Calculated properties

La2O2Se (P-3m1), N on O's site; r2SCAN with HSE06 band edges; unpaired electrons (charge +2): 1; unpaired electrons (charge +1): 0.00; unpaired electrons (charge 0): 1; unpaired electrons (charge -1): 0.00